First-principles data

At the r²SCAN+rVV10 level, Sm2TmIn3Se6 [C2/m, No. 12] shows a formation energy from the elements of -1.5 eV atom⁻¹.
According to DFT (r2SCAN), BaLaCuS3 [Cmcm, No. 63] has a r2SCAN gap without SOC of 1.58 eV.